DFT results

| Crystal | Symmetry | System | Functional | Remark | Result |
|---|---|---|---|---|---|
| Rb6AlSb3 | No. 11 | - | r²SCAN | - | lattice contribution to the thermal conductivity at room temperature, maximized over direction (Boltzmann equation, r2SCAN functional) 0.36 W/(m·K); κL(isotopically pure)/κL(natural) − 1 (r2SCAN, 300 K) 0.06 % |
| Ag3SbSe2S2 | C2 | Er on Ag's site, site 2a at 0 0 0, in the growth that favours it most | r2SCAN+rVV10 with HSE06 band edges | further charges may be stable | formation energy in the +2 charge state with the Fermi level at the valence band maximum 0.99 eV; formation energy in the +1 charge state with the Fermi level at the valence band maximum 1.69 eV; formation energy in the 0 charge state with the Fermi level at the valence band maximum 2.19 eV |
| ZnBe3Se4 | No. 215 | holes | HSE06 + SOC | - | (S²σ/τ)_max at room temperature 7.3 ×10¹⁰ W/(m K² s); (S²σ/τ)_max at T = 600 K 26 ×10¹⁰ W/(m K² s); (S²σ/τ)_max at T = 900 K 53 ×10¹⁰ W/(m K² s) |
| Hf2ReCo3 | No. 194 | - | r²SCAN | doubtful: a missing or small moment may come from starting with too little spin, or none | ΔHf -0.28 eV atom⁻¹ |
| rutile (titania) | - | titanium–oxygen divacancy | HSE | sensitive to the host's soft mode | net magnetic moment of the defect with charge -2 0 μB |
| CaAl2SiO6 | P21/c | - | r²SCAN | - | electron density-of-states effective mass 0.46 mₑ; 300 K effective density of conduction-band states NC 7.8e+18 per cm³; energy separation to the next conduction band 1.56 eV; hole eff. mass 4.0 mₑ; hole density-of-states effective mass 5.3 mₑ; effective density of states at the valence band edge at room temperature 3.1e+20 per cm³ |
| YRhZn | No. 62 | - | r²SCAN | - | λ 0.40; share of the total EPC constant due to the three lowest-frequency phonon branches 21 %; superconducting critical temperature Tc 0.24 K; anisotropic Tc 0.27 K; superconducting transition temperature from the McMillan formula 0.28 K; Tc (Allen-Dynes) 0.28 K |
| CaAcAsTe | No. 160 | - | r2SCAN+rVV10 | - | calcium electric field gradient (Vzz) 0.15 ×10²¹ V/m²; ηQ(Ca) 0.00; magnitude of e²qQ/h at the Ca site 0.148 MHz; highest Ca NQR frequency 0.032 MHz; actinium electric field gradient (Vzz) 3.46 ×10²¹ V/m²; ηQ(Ac) 0.00 |
| BaMn2P2(1 0 1) surface | No. 139 | top layer P, then Mn, from the bulk band edges | HSE | - | surface electron affinity (EA) 3.88 eV |
| K2NaCaBr5 | No. 36 | - | r2SCAN+rVV10 | - | effective mass of electrons 0.40 mₑ |
| La3PN5 | No. 156 | - | r2SCAN+rVV10 | - | ΔHf -1.26 eV atom⁻¹ |
| Co2PtNi | No. 51 | - | GGA-PBEsol | - | volume per atom 11.7 Å^3/atom |
| TaMoVCrC2 | No. 6 | SL with (m, n) = (2, 2) | OFR2 | - | density of states within about 0.4 eV of the Fermi energy 0.651 states/eV per atom |
| Hf2ZrTiN4 | No. 156 | - | PET-OMAD-S (machine-learned potential) | - | lowest optical phonon frequency at Γ (imaginary shown as negative) 94.59 1/cm |
| Sr6CaZr(BO3)6 | R-3 | neutral O vacancy, site 18f at 0.04 0.87 0.15, O-rich | r²SCAN | - | unrelaxed formation energy E_f 6.63 eV; ΔM_net 0.0 μB |
| KF·4H2O | No. 14 | - | r2SCAN+rVV10 | - | electron effective mass along b 0.57 mₑ; electron effective mass perpendicular to that direction 0.58 mₑ |
| CoPt12In3 | No. 123 | - | r²SCAN | - | volume magnetization μ0M 0.16 T; spin polarization of the density of states at the Fermi level 0.0 % |
| Sr4V4O11 | No. 6 | - | r2SCAN+U | - | stiffness coefficient c46 20.7 GPa |
| RbLiSO3·2H2O | No. 8 | - | r²SCAN | - | rubidium electric field gradient (Vzz) 3.15 ×10²¹ V/m²; ηQ(Rb) 0.04; magnitude of e²qQ/h at the Rb site 10.2 MHz; highest Rb NQR frequency 5.08 MHz; lithium electric field gradient (Vzz) 0.056 ×10²¹ V/m²; ηQ(Li) 0.35 |
| Zr2ZnAl | No. 139 | - | r²SCAN | - | volume per atom 18.8 Å^3/atom |
| Hf3SnO8 | No. 2 | - | r2SCAN, of the electrons alone, at long wavelengths | - | birefringence magnitude 0.086; index of refraction (n) 2.120 |
| Ti4SnSiC2 | No. 187 | under uniaxial strain of -0.5% in the [11-20] direction | HSE | - | theoretical bandgap 0.00 eV |
| ZrMn2BC | No. 63 | - | r²SCAN | - | ε2 at 3 eV excluding the intraband (Drude) term 17; ε2 at 5 eV excluding the intraband (Drude) term 11 |
| CsRb2PuF6 | No. 14 | - | r2SCAN+U | - | magnitude of e²qQ/h at the Rb site 12.4 MHz; highest Rb NQR frequency 7.12 MHz |